Calculated properties

rev-vdW-DF2 run on AgCuSn2 [P4mm] finished: conventional cell volume = 82.14 Å³, number of formula units Z = 1, volume per atom = 20.53 Å³
r²SCAN run on Sn12Pd4La [Im-3] finished: unit cell volume = 843.2 Å³, number of atoms in the cell = 34, volume per atom = 24.80 Å³
r2SCAN+rVV10 run on SbTeI [Pnma] finished: unit cell volume (12 atoms) = 426.7 Å³, volume per atom = 35.56 Å³
r²SCAN run on CuNa4KO3 [P4mm] finished: unit cell volume = 140.9 Å³, number of formula units Z = 1, volume per atom = 15.66 Å³
Stillinger-Weber (force field) run on Zn3Cd3S2Se4 [P3m1] finished: conventional cell volume = 290.0 Å³, number of atoms in the cell = 12
AM05 run on PbSc2 [P63/mmc] finished: unit cell volume = 138.1 Å³, number of atoms in the cell = 6, volume per atom = 23.01 Å³
GGA-PBE run on HfSi6C4Ge3 [R3m] finished: conventional cell volume (hexagonal axes) = 622.9 Å³, number of formula units Z = 3
GGA-PBEsol run on NaInSe2 [R-3m] finished: unit-cell volume (hexagonal axes) = 285.7 Å³, number of formula units Z = 3
GFN1-xTB (tight binding) run on Ga3AlP3As [Pm] finished: cell volume V = 179.4 Å³, number of formula units Z = 1
MACE-MPA-0 (machine-learned potential) run on β-Ag2Te finished: cell volume V = 282.4 Å³, number of atoms in the cell = 12
r²SCAN run on NaCrOS [I41md] finished: unit cell volume = 434.6 Å³, number of atoms in the cell = 32
SevenNet-l3i5 (machine-learned potential) run on Al4TaTi [Amm2] finished: volume of the conventional unit cell = 192.6 Å³, number of atoms in the cell = 12, volume per atom = 16.05 Å³
r²SCAN run on Al2InLuO6 [P-3m1] finished: cell volume = 110.8 Å³, number of atoms in the cell = 10
PET-OMAD-S (machine-learned potential) run on Ba2Bi2S5 [C2/m] finished: unit cell volume (Z = 2) = 531.3 Å³
revPBE run on Al2YGe2 [P-3m1] finished: cell volume = 107.4 Å³, number of atoms in the cell = 5, volume per atom = 21.48 Å³
GGA-PBEsol run on Na3NO3Se [R3c] finished: unit cell volume (hexagonal axes, 48 atoms) = 687.9 Å³
LDA+U run on SnZnSc2O6 [R3] finished: cell volume (hexagonal axes) = 335.6 Å³, number of atoms in the cell = 30, volume per atom = 11.19 Å³
SevenNet-l3i5 (machine-learned potential) run on Pb2Ba3 [P43212] finished: unit cell volume (Z = 4) = 868.2 Å³
PBE0 run on MgB2O4 [P21/c] finished: volume of the conventional unit cell = 128.0 Å³, number of atoms in the cell = 14, volume per atom = 9.140 Å³
HSEsol run on Ba3GeO [P63/m] finished: volume of the unit cell (10 atoms) = 299.4 Å³
r²SCAN run on AuAgZr6 [Pm-3] finished: unit cell volume = 169.0 Å³, number of atoms in the cell = 8
PET-MAD-S 1.6 (machine-learned potential) run on AlGa4In2AsSb6 [Cm] finished: cell volume = 829.4 Å³, number of atoms in the cell = 28
r2SCAN+rVV10 run on Bi3Ba5 [P63/mcm] finished: cell volume V = 705.9 Å³, number of atoms in the cell = 16, volume per atom = 44.12 Å³
r²SCAN run on VCo5Al4 [P4/mmm] finished: unit-cell volume (10 atoms) = 115.7 Å³